{"compound": "In3AlP2As2", "space_group": "Fmm2", "method": "r2SCAN", "unit cell volume [Å³]": 817.4, "number of formula units Z": 4}
{"compound": "BeSe2", "space_group": "Pnnm", "method": "HSE06", "unit cell volume (Z = 2) [Å³]": 104.9}
{"compound": "ZnTl2SiS4", "space_group": "I-4", "method": "r2SCAN+rVV10", "unit cell volume [Å³]": 383.0, "number of atoms in the cell": 16, "volume per atom [Å³]": 23.94}
{"compound": "In3BP4", "space_group": "Pmmm", "method": "PBEsol", "unit cell volume [Å³]": 151.3, "number of formula units Z": 1}
{"compound": "YKS2", "space_group": "P-3m1", "method": "LDA", "unit cell volume (4 atoms) [Å³]": 97.62}
{"compound": "MgS (magnesium sulphide)", "space_group": "P4_2/mnm", "method": "SOGGA", "unit cell volume [Å³]": 187.0, "number of atoms in the cell": 8}
{"compound": "In (indium metal)", "space_group": "Pm-3m", "method": "LDA", "unit cell volume [Å³]": 26.61, "number of atoms in the cell": 1}
{"compound": "Bi2Pb3S6", "space_group": "R-3m", "method": "LDA", "unit cell volume (hexagonal axes) [Å³]": 821.1, "number of atoms in the cell": 33}
{"compound": "V2ClI5", "space_group": "Amm2", "method": "r2SCAN+rVV10", "unit cell volume [Å³]": 536.0, "number of formula units Z": 2}
{"compound": "PmNaSe2", "space_group": "R-3m", "method": "r2SCAN+rVV10", "unit cell volume (hexagonal axes) [Å³]": 317.8, "number of atoms in the cell": 12}
{"compound": "ZrAl2SrO6", "space_group": "R32", "method": "r2SCAN", "unit cell volume (hexagonal axes) [Å³]": 306.6, "number of atoms in the cell": 30, "volume per atom [Å³]": 10.22}
{"compound": "Cr3Si-type HgTi3", "method": "WC", "unit cell volume [Å³]": 135.6, "number of formula units Z": 2, "volume per atom [Å³]": 16.94}
{"compound": "WB2 (tungsten diboride)", "space_group": "R-3m", "method": "rMS-RPBEl", "unit cell volume (hexagonal axes, 18 atoms) [Å³]": 165.2}
{"compound": "LiI (lithium iodide)", "space_group": "Fm-3m", "method": "PET-MAD-S 1.6 (machine-learned potential)", "unit cell volume (Z = 4) [Å³]": 214.7}
{"compound": "Fe3Mo", "space_group": "Fm-3m", "method": "EAM (force field)", "unit cell volume [Å³]": 199.3, "number of formula units Z": 4, "volume per atom [Å³]": 12.45}
{"compound": "L12 SnPd3", "space_group": "Pm-3m", "method": "PBEsol", "unit cell volume [Å³]": 62.78, "number of formula units Z": 1}
{"compound": "SnSrSe2F", "space_group": "P4/nmm", "method": "r2SCAN", "unit cell volume (10 atoms) [Å³]": 242.0}
{"compound": "Ga4Cu2AsPSe4", "space_group": "C222", "method": "PET-OMAD-S (machine-learned potential)", "unit cell volume (24 atoms) [Å³]": 514.1}
{"compound": "Au7LuSr20O32", "space_group": "I-42m", "method": "r2SCANh", "unit cell volume (Z = 2) [Å³]": 1813}
{"compound": "Nb2S5", "space_group": "I4/mmm", "method": "SevenNet-l3i5 (machine-learned potential)", "remark": "doubtful: it relaxed to a cell whose proportions differ from the given one's by over 8%", "unit cell volume [Å³]": 495.8, "number of atoms in the cell": 14}
{"compound": "MnCdSe2", "space_group": "P3m1", "method": "r2SCAN", "unit cell volume (4 atoms) [Å³]": 107.9}
{"compound": "α-quartz germanium oxide", "space_group": "P3_221", "method": "rigid-ion Morse (force field)", "unit cell volume [Å³]": 149.6, "number of atoms in the cell": 9}
{"compound": "InGa5Sb3Bi3", "space_group": "Pmm2", "method": "PET-MAD-S 1.6 (machine-learned potential)", "unit cell volume [Å³]": 378.2, "number of formula units Z": 1}
{"compound": "Heusler Co2TiAl", "space_group": "Fm-3m", "method": "optB88-vdW", "unit cell volume [Å³]": 196.6, "number of atoms in the cell": 16}
{"compound": "AuScGe", "space_group": "P-6m2", "method": "r2SCAN", "unit cell volume [Å³]": 111.7, "number of formula units Z": 2}
{"compound": "AlGaMgO4", "space_group": "Imma", "method": "r2SCAN", "unit cell volume [Å³]": 271.9, "number of formula units Z": 4}
{"compound": "Fe2CaOS2", "space_group": "Pmmn", "method": "r2SCAN", "unit cell volume (Z = 2) [Å³]": 210.1}
{"compound": "Ca3S2Cl2", "space_group": "C2/m", "method": "r2SCAN+rVV10", "unit cell volume (Z = 2) [Å³]": 367.5, "volume per atom [Å³]": 26.25}
{"compound": "YLuO3", "space_group": "P2_1/m", "method": "r2SCAN+D3(BJ)", "unit cell volume (10 atoms) [Å³]": 158.9}
{"compound": "YFe2Si2", "space_group": "Fmmm", "method": "HSE06", "unit cell volume (Z = 4) [Å³]": 292.1}
{"compound": "AlGaCdSTe2Se", "space_group": "P1", "method": "PBEsol", "unit cell volume (Z = 1) [Å³]": 193.9}
{"compound": "ZnGa2Se3Te", "space_group": "P1", "method": "PBEsol", "unit cell volume (Z = 1) [Å³]": 175.6}